DFT results

We ran r2SCAN on Y3Rh3Zn (Cmcm) and found that its interband part of Im ε(ω) at a photon energy of 3 eV is 14 and its interband part of Im ε(ω) at a photon energy of 5 eV is 6.8.
We ran r2SCAN+rVV10 on La2Ir (P-3m1) and found that its interband part of Im ε(ω) at a photon energy of 3 eV is 9.8 and its interband part of Im ε(ω) at a photon energy of 5 eV is 6.9.